First-principles data

trigonal CrMnGaC in P-3m1 / r²SCAN / Cr 3d projected DOS at the Fermi level (states/eV per Cr atom) 0.70 / Mn 3d projected DOS at the Fermi level (states/eV per Mn atom) 0.60 / Ga 4s projected DOS at the Fermi level (states/eV per Ga atom) 0.017 / Ga 4p projected DOS at the Fermi level (states/eV per Ga atom) 0.096 / C 2p projected DOS at the Fermi level (states/eV per C atom) 0.094
monoclinic Ag2PbTiF8 in P2/m / r²SCAN / mean Bader atomic volume of silver 20.2 Å^3 / mean Bader atomic volume of lead 22.0 Å^3 / mean Bader atomic volume of titanium 6.5 Å^3 / mean Bader atomic volume of fluorine 13.8 Å^3
orthorhombic perovskite calcium zirconium sulfide / HSE06 / calculated electronic band gap 2.03 eV
cubic BAs in F-43m, As on B's site next to C on As's site / HSE06 (remark: As_B–C_As(+1) can rearrange into a lower defect; As_B–C_As can rearrange into a lower defect) / defect magnetic moment μ in the q = +1 state 0 μB